Calculated properties

Formula  Symmetry  Method  Result
GdMnB$_4$  Pbam  DFT (r2SCAN)  magnetisation 1.00 T; spin polarisation at Fermi level -26 %
CrFe$_2$Rh$_5$  Pbam  DFT (r2SCAN)  magnetisation 0.60 T; spin polarisation at Fermi level -23 %
Zr$_2$CoH$_5$  P4/ncc  DFT (r2SCAN)  magnetisation 0.22 T; spin polarisation at Fermi level -10 %
AgMnBr4  C2/m  r2SCAN+U+rVV10  magnetisation 0.29 T; spin polarisation at Fermi level 88 %
NaCa$_6$TiSi$_4$O$_{16}$(O$_2$)  P$\bar{1}$  DFT (r2SCAN)  magnetisation 0.030 T
CrFePt2  I-4m2  DFT (r2SCAN)  magnetisation 0.044 T; spin polarisation at Fermi level -59 %
RbLi2CeBr6  R-3  r2SCAN+U  magnetisation 0.032 T
Np$_3$O$_8$F$_2$  P$\bar{1}$  r2SCAN+rVV10  magnetisation 0.056 T
La$_2$CrNpS$_6$  P2$_1$/c  DFT (r2SCAN)  magnetisation 0.35 T
CsRb$_2$PuI$_8$  P2/m  r2SCAN+U  magnetisation 0.006 T; spin polarisation at Fermi level 74 %
FeCoP  P-62m  DFT (r2SCAN)  magnetisation 0.76 T; spin polarisation at Fermi level -41 %
NiIr$_3$  P4/mmm  DFT (r2SCAN)  magnetisation 0.083 T; spin polarisation at Fermi level -12 %
RbNi(SO$_3$)$_2$  R$\bar{3}$  r2SCAN+U  magnetisation 0.078 T; spin polarisation at Fermi level 100 %
Cs$_2$RbHgF$_6$  Fm$\bar{3}$m  DFT (r2SCAN)  magnetisation 0.053 T; spin polarisation at Fermi level -100 %
NaCu$_2$TeCl$_8$  P$\bar{1}$  r2SCAN+rVV10  magnetisation 0.040 T
HgIn$_2$PaBr$_6$  C2  r2SCAN+rVV10  magnetisation 0.036 T
C$_{11}$H$_9$CeN$_2$O$_7$  P$\bar{1}$  r2SCAN+rVV10  magnetisation 0.037 T
GdYCBr$_2$  P3m1  r2SCAN+rVV10  magnetisation 0.68 T
Nb2Ni3Al  P63/mmc  DFT (r2SCAN)  magnetisation 0.37 T; spin polarisation at Fermi level 46 %
NaLi2ZnF6  C2/c  DFT (r2SCAN)  magnetisation 0.10 T
Rb$_2$Pu$_2$ZrSe$_6$  C2/m  r2SCAN+rVV10  magnetisation 0.33 T
CaY2Al2  P4/mbm  DFT (r2SCAN)  magnetisation 0.098 T; spin polarisation at Fermi level -14 %
MgFe3Cr2V(PO4)6  P1  r2SCAN+U  magnetisation 0.078 T
La4YMg5  P4/mmm  DFT (r2SCAN)  magnetisation 0.001 T; spin polarisation at Fermi level -3 %